TiCu4Al3 in I4/mmm by DFT-PBEsol -> lowest optical phonon at the zone centre (negative if imaginary) 116.2 cm⁻¹
Ba4Bi3ScO12 in Im-3m by DFT-r2SCAN -> colour CIELAB (L*) 50, colour CIELAB (a*) -7, colour CIELAB (b*) 9, colour CIELAB (C*) 11